DFT results

r²SCAN+U predicts that HgCrF5 in C2/c, No. 15 has a Vzz at the Cr nucleus of 3.44 ×10²¹ V/m², an EFG asymmetry parameter η at the Cr site of 0.35, an abs(CQ) for Cr of 12.5 MHz and a highest Cr NQR frequency of 6.37 MHz.

r²SCAN+rVV10 predicts that C7H5CdN3S2 in P2_1/c, No. 14 has a Vzz at the Cd nucleus of 6.33 ×10²¹ V/m² and an EFG asymmetry parameter η at the Cd site of 0.60.

r²SCAN+rVV10 predicts that LaFeP in P4/nmm, No. 129 has a Vzz at the P nucleus of 0.63 ×10²¹ V/m² and an EFG asymmetry parameter η at the P site of 0.00.

r²SCAN+rVV10 gives Na2SbBr5 in C2, No. 5 a Vzz at the Na nucleus of -0.087 ×10²¹ V/m², an EFG asymmetry parameter η at the Na site of 0.91, an abs(CQ) for Na of 0.220 MHz, a highest Na NQR frequency of 0.124 MHz, a Vzz at the Sb nucleus of -2.11 ×10²¹ V/m² and an EFG asymmetry parameter η at the Sb site of 0.08.

r²SCAN+rVV10 gives In4Br3F in Pmn2_1, No. 31 a Vzz at the F nucleus of 3.39 ×10²¹ V/m² and an EFG asymmetry parameter η at the F site of 0.44.

r²SCAN+rVV10 gives Cs2RuCl4F2 in I4/mmm, No. 139 a Vzz at the F nucleus of 11.9 ×10²¹ V/m² and an EFG asymmetry parameter η at the F site of 0.00.

r2SCAN gives Tl2MgRh3F12 in R-3m, No. 166 a Vzz at the Tl nucleus of -0.75 ×10²¹ V/m², an EFG asymmetry parameter η at the Tl site of 0.00, a Vzz at the Mg nucleus of 0.28 ×10²¹ V/m², an EFG asymmetry parameter η at the Mg site of 0.00, an abs(CQ) for Mg of 1.37 MHz and a highest Mg NQR frequency of 0.411 MHz.

r²SCAN+U predicts that ordered Ba0.5Sr0.5Fe2O4 in Imm2, No. 44 has a Vzz at the Ba nucleus of -12.9 ×10²¹ V/m², an EFG asymmetry parameter η at the Ba site of 0.07, an abs(CQ) for Ba of 73.6 MHz, a highest Ba NQR frequency of 36.8 MHz, a Vzz at the Sr nucleus of 4.77 ×10²¹ V/m² and an EFG asymmetry parameter η at the Sr site of 0.72.

r2SCAN predicts that Cu2Au2Zn in C2/m, No. 12 has a Vzz at the Cu nucleus of 0.95 ×10²¹ V/m², an EFG asymmetry parameter η at the Cu site of 0.97, an abs(CQ) for Cu of 5.05 MHz, a highest Cu NQR frequency of 2.89 MHz, a Vzz at the Zn nucleus of 2.80 ×10²¹ V/m² and an EFG asymmetry parameter η at the Zn site of 0.13.

r2SCAN gives Ac2H4Se in R-3m a Vzz at the Ac nucleus of 12.8 ×10²¹ V/m², an EFG asymmetry parameter η at the Ac site of 0.00, a Vzz at the Se nucleus of 0.59 ×10²¹ V/m² and an EFG asymmetry parameter η at the Se site of 0.00.

r2SCAN gives BaSc2As2O in P4/mmm, No. 123 a Vzz at the O nucleus of -0.66 ×10²¹ V/m², an EFG asymmetry parameter η at the O site of 0.00, an abs(CQ) for O of 0.406 MHz and a highest O NQR frequency of 0.122 MHz.

r2SCAN predicts that K2Cu2GeS4 in P2/c, No. 13 has a Vzz at the Cu nucleus of 4.14 ×10²¹ V/m², an EFG asymmetry parameter η at the Cu site of 0.69, an abs(CQ) for Cu of 22.0 MHz, a highest Cu NQR frequency of 11.8 MHz, a Vzz at the Ge nucleus of 1.11 ×10²¹ V/m² and an EFG asymmetry parameter η at the Ge site of 0.94.

r2SCAN predicts that Y3Cu2Zn9 in Immm, No. 71 has a Vzz at the Cu nucleus of -2.01 ×10²¹ V/m², an EFG asymmetry parameter η at the Cu site of 0.97, an abs(CQ) for Cu of 10.7 MHz and a highest Cu NQR frequency of 6.12 MHz.

r2SCAN gives Sm2(CN2)NCl in Cmmm, No. 65 a Vzz at the C nucleus of -4.08 ×10²¹ V/m², an EFG asymmetry parameter η at the C site of 0.05, a Vzz at the Cl nucleus of 1.85 ×10²¹ V/m², an EFG asymmetry parameter η at the Cl site of 0.32, an abs(CQ) for Cl of 3.65 MHz and a highest Cl NQR frequency of 1.85 MHz.

r2SCAN gives Zr6RuZn5 in Cmmm, No. 65 a Vzz at the Ru nucleus of 1.70 ×10²¹ V/m², an EFG asymmetry parameter η at the Ru site of 0.42, an abs(CQ) for Ru of 18.9 MHz and a highest Ru NQR frequency of 5.50 MHz.

r2SCAN gives K2RuOs3O12 in C2 a Vzz at the K nucleus of -0.91 ×10²¹ V/m², an EFG asymmetry parameter η at the K site of 0.25, an abs(CQ) for K of 1.32 MHz, a highest K NQR frequency of 0.668 MHz and an EFG asymmetry parameter η at the Ru site of 0.96.